Simulation summary

Compound  Symmetry  Method  Result
CsKNi2Cl8  R-3  r2SCAN+U+rVV10  net moment 0.00 μB/formula unit
Cu$_{4}$Ti$_{3}$O$_{8}$  R$\bar{3}$m  HSE06  magnetic moment 0.00 μB per formula unit